According to r2SCAN, a (001)-oriented RhCaSi$_2$ surface [Cmcm] has a surface energy γ of 1.21 J m-2.
According to r2SCAN, of the electrons alone, at long wavelengths, CuSi$_2$P$_3$ [Cc] has a birefringence magnitude of 0.138 and an optical index n of 3.561.
At the r2SCAN level, Au$_4$Mg$_6$Ba [P$\bar{6}$m2] shows a density of states N(E) averaged over approximately E$_F$ ± 0.4 eV of 0.465 states/eV per atom.
At the BEEF-vdW level, TiSnSSe$_3$ [Pm] shows a computed bandgap energy of 0.00 eV.
At the r2SCAN+rVV10 level, AuSe$_6$Cl$_2$ [P$\bar{1}$] shows a number of electrons in occupied 5d states per Au atom of 9.4, an occupied Au 5d band center relative to the valence band maximum of -4.12 eV, a number of electrons in occupied 4p states per Se atom of 4.0, an occupied Se 4p band center relative to the valence band maximum of -3.70 eV, a number of electrons in occupied 3p states per Cl atom of 5.5 and an occupied Cl 3p band center relative to the valence band maximum of -3.08 eV.
At the r2SCAN level, CuPt$_2$Sr$_2$ [Immm] shows a resistivity ρ at 300 K of 12.8 uOhm cm.
At the PBEsol0 level, ordered Sc$_{0.75}$Ga$_{0.25}$N [Pmmm] shows a computed bandgap energy of 2.16 eV.
According to r2SCAN, Zn$_2$Cu$_2$Ni$_3$ [C2/m] has a number of electrons in occupied 3d states per Ni atom of 9.0, a mean energy of the filled nickel 3d states measured from the Fermi level of -1.66 eV, a number of electrons in occupied 3d states per Cu atom of 9.8, a mean energy of the filled copper 3d states measured from the Fermi level of -3.23 eV, a number of electrons in occupied 3d states per Zn atom of 10 and a mean energy of the filled zinc 3d states measured from the Fermi level of -7.66 eV.
According to r2SCAN, amorphous Si-La-O (cation ratio Si:La = 69:31) (remark: a learned potential made the glass) has an energy of formation of -3.168 eV per atom.
According to r2SCAN+rVV10 and r2SCAN, silicon(II) sulfide [Cmc2$_1$] (remark: signs depend on the cell's orientation) has a piezo coefficient d15 of -1.6 pC/N, a piezo coefficient d24 of 1.1 pC/N, a piezo coefficient d31 of 0.4 pC/N, a piezo coefficient d32 of -3.5 pC/N and a piezo coefficient d33 of -3.5 pC/N.
According to r2SCAN+rVV10, Rb2Pd3P2 [C2] has a position of the reflectivity dip of 520 nm and a reflectance at the dip of 24 %.
According to SOGGA, ScIn2N3 [P-3m1] has a ΔH$_f$ of -0.59 eV per atom.
According to PET-MAD-S 1.6 (machine-learned potential), Cd2Pd6B [Fm-3m] has a shear modulus (VRH average) of 52.26 GPa, a Hill-averaged Young's modulus of 140.0 GPa, an elastic stiffness constant C$_{11}$ of 198.6 GPa, an elastic stiffness constant C$_{12}$ of 118.7 GPa, an elastic stiffness constant C$_{44}$ of 62.54 GPa and a ν$_{VRH}$ of 0.339.
At the r2SCAN+rVV10 level, Imma Zn2SnO4(011) [spinel (111)] on I41/a SrAu2O4(100) shows a work of separation per unit area of 2.23 J m-2, a shortest nearest-neighbour distance across the interface of 2.01 Å and an interfacial dipole energy of 1.06 eV.
At the rev-vdW-DF2 level, indium(II) telluride [R3m] (-4.5% biaxial strain in the (0001) plane) shows a strain energy of 29.80 meV atom⁻¹ and an average in-plane stress (σ$_{xx}$ + σ$_{yy}$)/2 (tensile > 0) of -3.086 GPa.
At the EAM (force field) level, FeMoTa$_2$ [P4/mmm] shows an elastic stiffness constant C$_{44}$ of 84.90 GPa, a ν$_{VRH}$ of 0.334, a longitudinal wave speed c$_L$ in a polycrystal of 4.471 km/s, an isotropic aggregate V$_S$ of 2.235 km/s and a Debye temperature Θ$_D$ from the average sound velocity of 300.1 K.